First-principles data

When Cmcm KCuO2(110) on R-3m B6P(01-12) is calculated with r2SCAN+rVV10, the work of separation W_sep is 2.38 J/m2, the shortest interatomic distance across the interface is 1.34 Å and the interface dipole (ID) is -3.65 eV.
When C11H19Cl2FeN2PS in P-1 is calculated with r2SCAN+rVV10 shifted to the HSE06 gap, the direct-transition absorption onset at α = 1 × 10⁴ cm⁻¹ is 3.38 eV, the theoretical absorption onset energy minus bandgap is 0.08 eV, the direct-transition absorption onset at α = 10 × 10⁴ cm⁻¹ is 5.88 eV, the α_dir(589 nm) is 0.00 per μm and the ideal solar cell efficiency η (thickness L = 0.5 μm, direct absorption) is 0.6 %.
When PbZnSnTe3 in Imm2 is calculated with DFT (LDA), the lowest zone-centre optic mode frequency (negative when imaginary) is -83.49 cm⁻¹.
We ran DFT-r2SCAN on a Gd-for-Hf substitution in amorphous HfSiO (atomic ratio Hf:Si:O = 16.7:16.7:66.7) (mean over sites, Fermi level at the valence band's top, against hcp Gd and hcp Hf) (remark: the same calculation in HSE06 failed its lab check; a learned potential made the glass) and found that its formation energy of the defect with charge 0 is 2.56 eV and its formation energy of the defect with charge -1 is 3.04 eV.
When Sn2IrO6 in P42/mnm is calculated with r2SCAN+rVV10, the D_calc is 8.36 g/cm3, the energy relative to the most stable decomposition products is 65 meV atom⁻¹ and the cohesive energy is 5.08 eV atom⁻¹.
When RbTmS2 in R-3m is calculated with r2SCAN+rVV10, the average self-force constant of Rb is 41 N/m, the average self-force constant of Tm is 140 N/m and the average self-force constant of S is 103 N/m.
When MoSb2 in Cmc21 is calculated with DFT-r2SCAN, the formation energy per atom is 0.1 eV atom⁻¹.
We ran r2SCAN with HSE06 band edges on an O-for-As substitution in Be2Sn2As3P in C2 (site 4c at 0.25 0.74 0.7) (remark: further charges may be stable) and found that its E_ZPL (hole capture, initial charge -2) is 1.13 eV, its reorganization energy for hole capture by the q = -2 defect is 0.15 eV, its avg. phonon energy (h⁺ capture at q = -2) is 33 meV, its HR factor S, lower limit (h⁺ capture, charge state -2) is 4.5, its classical nonradiative hole-trapping barrier (defect charge -2 before capture) is 1.62 eV and its peak emission energy Eem for hole capture at charge -2 (if radiative) is 0.98 eV.